Calculated properties

DFT (PBEsol) run on InB3N4 (P-43m), -0.75% biaxial strain in the (001) plane finished: ρ = 5.345 g/cm3, mean distance to the closest neighbouring atom = 1.697 Å, shortest In–X distance (X in the first shell) = 1.958 Å, longest In bond length in the first coordination shell = 1.958 Å, perpendicular strain ε_⊥ along the (001) normal = 0.614 %